Calculated properties

* Ra(OH)2·H2O (Pmc21): DFT-HSE06 computed band gap 5.50 eV
* monoclinic SnMn2Sr2O8 (C2/m): PBEsol+DMFT computed band gap 2.21 eV
* monoclinic Ac2CN2Se2 (C2/m): DFT-HSE06 computed band gap 3.71 eV
* monoclinic Na2CsTe2 (P21/m): r²SCAN+rVV10 computed band gap 0.00 eV
* cubic Cs2LiIrC6N6 (Fm-3m): DFT-HSE06 computed band gap 6.68 eV
* α-CsCl (Pm-3m), on the r2SCAN+rVV10 structure: evGW0 computed band gap 8.74 eV; vs experiment: band gap 8.1 eV
* trigonal TlHgCsCl6 (P312): HSEsol computed band gap 3.31 eV
* monoclinic SnAg3Cl2F6 (C2/m): DFT-r2SCAN computed band gap 0.00 eV